DFT results

Crystal & Space group & Functional & Plasma frequency [eV] & Rms Fermi velocity [×10⁵ m/s] & Resistivity times mean free path [×10⁻¹⁶ Ω m²] & Lowest plasma frequency [eV] & Highest plasma frequency [eV] & Resistivity times mean free path along best axis [×10⁻¹⁶ Ω m²] \\
\hline
Ca5YIn6 & Immm & DFT (r2SCAN) & 4.93 & 7.62 & 16.1 & 4.66 & 5.19 & 14.8 \\
Ba3Pd2Sb3 & Cmcm & r2SCAN+rVV10 & 1.98 & 4.75 & 62.2 & 0.44 & 3.14 & 25.8 \\
Sr$_{2}$Cu$_{3}$Zn & Fmmm, no. 69 & DFT (r2SCAN) & 4.89 & 6.38 & 14.4 & 3.93 & 5.51 & 11.6 \\
Rb$_{2}$RhBr$_{2}$Cl$_{4}$ & I4/mmm, no. 139 & r2SCAN+rVV10 & 1.29 & 1.86 & 56.9 & 1.21 & 1.45 & 45.0 \\